With DFT-HSE06, we obtain for Cd3HgSe4 (space group Pm-3m) a near-Fermi-level density of states (DOS, window half-width ≈ 0.4 eV) of 0.143 states/eV per atom and a maximum phonon frequency at Γ (simulation cell) of 154.0 cm^-1.